Computed values

Compound	Symmetry	Theory	Result
NbTc2W	#225	r²SCAN	cell volume 248.3 Å³; number of formula units Z 4; volume per atom 15.52 Å³
La2ON	P4/mmm	r²SCAN	cell volume (Z = 1) 71.16 Å³